Task: estimate the r2SCAN result for CaLaY₂In₄ (#166).
Answer: unscreened Drude plasma energy 3.58 eV, minimum unscreened plasma energy over polarizations 3.47 eV, lowest plasmon excitation energy 11.93 eV, plasmonic figure of merit −ε′/ε″ at 633 nm 0.12, fraction of incident sunlight absorbed by an opaque specimen 40 % and daylight transmittance of a 10 nm film 19 %

Q: What does r²SCAN+rVV10 with HSE06 band edges give for I-43m Li3NbO4(100) on Fd-3m ZnAl2O4(100)?
A: The band offset VBM(film) − VBM(substrate) is 0.790 eV and the band offset CBM(film) − CBM(substrate) is 0.234 eV.

Task: estimate the PBEsol result for TaNb₆ (#139).
Answer: lowest zone-center optical phonon frequency (negative if imaginary) 27.69 1/cm

Task: estimate the r²SCAN+U+rVV10 result for SrMnInBr₅ (#15).
Answer: m*h (9° off [101]) 3.2 m₀, b-axis hole effective mass 3.6 m₀ and m*h (3° off [101̄]) 24 m₀

Task: estimate the HSE06 result for a complex of F substituting for O and an interstitial F atom in monoclinic ZrO₂ (remark: F_O–F_i can rearrange into a lower defect).
Answer: M_tot (q = +1) 1 μ_B, M_tot (q = 0) 0 μ_B and M_tot (q = -1) 1 μ_B

Q: What does HSE06 give for C₇H₇ClN₂O₃ (#15)?
A: The theoretical min. direct gap is 3.13 eV and the theoretical electronic band gap Eg with SOC included is 3.10 eV.

Q: What does r2SCAN give for Ru substituting for Zn in Zn₂SiO₄-II (1-in-16 replacement)?
A: The theoretical E_LUMO − E_HOMO is 0.859 eV.

Task: estimate the HSE06 result for Rb3BAs2 (C2/c) (at 4.5 GPa).
Answer: theoretical lowest direct bandgap 2.428 eV

As measured, CrPO4 (β, CrVO4 type, Cmcm) has an ordered moment of 2.5 μB (for Cr, neutron diffraction).
Task: estimate the r²SCAN+U result for CrPO4 (Pnma).
Answer: Cr atomic magnetic moment μ(Cr) 2.41 μ_B

Q: What does r²SCAN+rVV10 give for CsPbInBr6 (P312)?
A: The theoretical band gap is 2.96 eV.

Task: estimate the r²SCAN shifted to the HSE06 gap result for K₂CrF₈ (#12).
Answer: energy at which direct absorption first reaches 10 per micrometre 4.32 eV, direct contribution to the absorption coefficient at 589 nm 0.00 per μm and ideal solar cell efficiency for a 0.5 μm thick absorber with direct absorption only 7.6 %

Q: What does r²SCAN+rVV10 shifted to the HSE06 gap give for Rb₃AsSe₁₆ (#203)?
A: The refractive index in the long-wavelength limit is 2.88, the ε∞ is 8.28, the RI at 589 nm is 3.90, the energy at which direct absorption first reaches 1 per micrometre is 1.96 eV, the theoretical E_onset − Eg is 0.18 eV and the energy at which direct absorption first reaches 10 per micrometre is 2.14 eV.

Q: What does r2SCAN give for Ni7ZnAs2 (I4/mmm)?
A: The single-crystal elastic constant C11 is 234 GPa, the single-crystal elastic constant C12 is 137 GPa, the single-crystal elastic constant C13 is 161 GPa, the single-crystal elastic constant C33 is 219 GPa, the single-crystal elastic constant C44 is 91.5 GPa and the single-crystal elastic constant C66 is 78.1 GPa.

Task: estimate the r2SCAN result for Tl₂Ag₂NpS₄ (#12).
Answer: spontaneous magnetization 0.16 T

Q: What does r2SCAN give for Ca₂Pd₃Si₅ (#72)?
A: The mean Bader charge on calcium atoms is 1.40 e, the mean Bader charge on palladium atoms is -1.05 e and the mean Bader charge on silicon atoms is 0.07 e.

Task: estimate the r²SCAN + SOC result for electrons in ZnGa2Te3Se (P1).
Answer: Seebeck coefficient (1e+18 cm⁻³ doping, 600 K) -427 μV/K, Seebeck coefficient (1e+19 cm⁻³ doping, 600 K) -242 μV/K, Seebeck coefficient (1e+20 cm⁻³ doping, 600 K) -134 μV/K and Seebeck coefficient (1e+21 cm⁻³ doping, 600 K) -71 μV/K